DFT results

When Au$_4$Ag$_4$Cu (I4/mmm) is calculated with r²SCAN, the N(E$_F$) including spin-orbit coupling is 0.28 per eV per atom.
We ran r²SCAN on Os$_2$AcK$_3$O$_9$ (P$\bar{3}$m1) and found that its N(E$_F$) including spin-orbit coupling is 0.29 per eV per atom.